Calculated properties

DFT (r2SCAN) run on V₄Rh₅ [I4/mmm] finished: N_3d(EF) of V in states/(eV·V atom) = 1.15, N_4d(EF) of Rh in states/(eV·Rh atom) = 0.47
DFT (r2SCAN) run on MoPt₆Zn [P4/mmm] finished: N_4d(EF) of Mo in states/(eV·Mo atom) = 1.16, N_5d(EF) of Pt in states/(eV·Pt atom) = 0.45, N_3d(EF) of Zn in states/(eV·Zn atom) = 0.002
DFT (r2SCAN) run on Sc₃MoMn₈ [P1] finished: N_3d(EF) of Sc in states/(eV·Sc atom) = 0.77, N_4d(EF) of Mo in states/(eV·Mo atom) = 1.05, N_3d(EF) of Mn in states/(eV·Mn atom) = 0.51
DFT (r2SCAN) run on Ca₃In₁₂Ga [P4/mmm] finished: N_3d(EF) of Ca in states/(eV·Ca atom) = 0.36, N_5s(EF) of In in states/(eV·In atom) = 0.085, N_5p(EF) of In in states/(eV·In atom) = 0.28, N_4s(EF) of Ga in states/(eV·Ga atom) = 0.15, N_4p(EF) of Ga in states/(eV·Ga atom) = 0.21
DFT (r2SCAN) run on Ca4La2As3O2 [I4/mmm] finished: N_3d(EF) of Ca in states/(eV·Ca atom) = 0.052, N_5d(EF) of La in states/(eV·La atom) = 1.21, N_4f(EF) of La in states/(eV·La atom) = 0.11, N_4s(EF) of As in states/(eV·As atom) = 0.001, N_4p(EF) of As in states/(eV·As atom) = 0.037, N_2p(EF) of O in states/(eV·O atom) = 0.041
DFT (r2SCAN) run on Er₂Au₂Sn [P4₂/mnm] finished: N_5d(EF) of Er in states/(eV·Er atom) = 0.39, N_5d(EF) of Au in states/(eV·Au atom) = 0.034, N_5s(EF) of Sn in states/(eV·Sn atom) = 0.026, N_5p(EF) of Sn in states/(eV·Sn atom) = 0.24
DFT (r2SCAN) run on Ca₂PtZn [P2₁/m] finished: N_3d(EF) of Ca in states/(eV·Ca atom) = 0.45, N_5d(EF) of Pt in states/(eV·Pt atom) = 0.15, N_3d(EF) of Zn in states/(eV·Zn atom) = 0.006
DFT (r2SCAN) run on AgMnIrO₆ [P-31c] finished: N_4d(EF) of Ag in states/(eV·Ag atom) = 0.48, N_3d(EF) of Mn in states/(eV·Mn atom) = 0.14, N_5d(EF) of Ir in states/(eV·Ir atom) = 0.53, N_2p(EF) of O in states/(eV·O atom) = 0.19
DFT (r2SCAN) run on SrIr₂Zn₅ [Immm] finished: N_4d(EF) of Sr in states/(eV·Sr atom) = 0.47, N_5d(EF) of Ir in states/(eV·Ir atom) = 0.41, N_3d(EF) of Zn in states/(eV·Zn atom) = 0.010
DFT (r2SCAN) run on Mn₂Pd₈Sn [C2/m] finished: N_3d(EF) of Mn in states/(eV·Mn atom) = 0.14, N_4d(EF) of Pd in states/(eV·Pd atom) = 0.25, N_5s(EF) of Sn in states/(eV·Sn atom) = 0.097, N_5p(EF) of Sn in states/(eV·Sn atom) = 0.40
DFT (r2SCAN) run on La₂InGa₂ [C2/m] finished: N_5d(EF) of La in states/(eV·La atom) = 0.55, N_4f(EF) of La in states/(eV·La atom) = 0.052, N_5s(EF) of In in states/(eV·In atom) = 0.017, N_5p(EF) of In in states/(eV·In atom) = 0.15, N_4s(EF) of Ga in states/(eV·Ga atom) = 0.028, N_4p(EF) of Ga in states/(eV·Ga atom) = 0.16
r2SCAN+rVV10 run on LaPdScTe₃ [P2₁/m] finished: N_5d(EF) of La in states/(eV·La atom) = 0.066, N_4f(EF) of La in states/(eV·La atom) = 0.013, N_4d(EF) of Pd in states/(eV·Pd atom) = 0.062, N_3d(EF) of Sc in states/(eV·Sc atom) = 0.080, N_5s(EF) of Te in states/(eV·Te atom) = 0.001, N_5p(EF) of Te in states/(eV·Te atom) = 0.030
DFT (r2SCAN) run on Ni₆CuZn₅ [Immm] finished: N_3d(EF) of Ni in states/(eV·Ni atom) = 0.32, N_3d(EF) of Cu in states/(eV·Cu atom) = 0.12, N_3d(EF) of Zn in states/(eV·Zn atom) = 0.010
DFT (r2SCAN) run on ZrPd₈Bi₂ [P-1] finished: N_4d(EF) of Zr in states/(eV·Zr atom) = 0.73, N_4d(EF) of Pd in states/(eV·Pd atom) = 0.28, N_6s(EF) of Bi in states/(eV·Bi atom) = 0.073, N_6p(EF) of Bi in states/(eV·Bi atom) = 0.41
DFT (r2SCAN) run on La5Ag2Sn [I4/mcm] finished: N_5d(EF) of La in states/(eV·La atom) = 1.21, N_4f(EF) of La in states/(eV·La atom) = 0.11, N_4d(EF) of Ag in states/(eV·Ag atom) = 0.068, N_5s(EF) of Sn in states/(eV·Sn atom) = 0.036, N_5p(EF) of Sn in states/(eV·Sn atom) = 0.25
DFT (r2SCAN) run on V₆MoMn₅ [Immm] finished: N_3d(EF) of V in states/(eV·V atom) = 0.52, N_4d(EF) of Mo in states/(eV·Mo atom) = 0.16, N_3d(EF) of Mn in states/(eV·Mn atom) = 0.27